DFT results

At the DFT (r2SCAN) level, Y2Ni12Si7 [P-6] shows a color coordinate L* of 75, an a* value of 2, a yellowness (b*) of 3 and a metric chroma C*<sub>ab</sub> of 4.

According to r²SCAN+rVV10, CsNiPS<sub>4</sub> [I4/mcm] has a band center ε_3p − E<sub>VBM</sub> of occupied S states of -3.35 eV.

At the r²SCAN+rVV10 level, KHf<sub>2</sub>GeTe<sub>2</sub> [P-3m1] shows a mass density of 7.60 g/cm^3, a crystal binding energy relative to isolated atoms of 4.89 eV/atom and an electronic DOS g(E<sub>F</sub>) of 0.226 per eV per atom.

According to DFT (r2SCAN), PdPt<sub>3</sub>Ge<sub>8</sub> (palladium platinum germanide) [Pm-3m] has a n(193 nm) of 1.689 and a k (193 nm) of 2.759.

According to r²SCAN+U, Ba<sub>4</sub>ScU<sub>3</sub>O<sub>12</sub> (barium scandium uranium oxide) [C2/m] has a hole effective mass along the b axis of 8.8 m_e and a m<sub>h</sub>* (∥ a) of 11 m_e.

According to HSE06 + SOC, ZrP2 [Pnma] has a ratio of electrical conductivity to relaxation time at 300 K without doping of 110 ×10¹⁸ per Ω m s, a ratio of electrical conductivity to relaxation time at 600 K without doping of 110 ×10¹⁸ per Ω m s and a ratio of electrical conductivity to relaxation time at 900 K without doping of 110 ×10¹⁸ per Ω m s.

According to DFT (r2SCAN), SrNi<sub>2</sub>RuGa<sub>4</sub> intermetallic [R-3m] has a bare Drude plasma energy of 3.88 eV, a minimum Drude plasma frequency over polarization directions of 1.64 eV, a lowest plasmon energy ħω_pl of 14.00 eV, a quasi-static Q<sub>LSPR</sub> (−ε<sub>1</sub>/ε<sub>2</sub>) at 633 nm of 0.27, a solar absorptivity of the opaque material of 47 % and a daylight transmittance of a 10 nm film of 32 %.

According to DFT (r2SCAN), KBa<sub>2</sub>TeO<sub>6</sub> [P2<sub>1</sub>/c] has a volume per atom of 16.9 Å³/atom.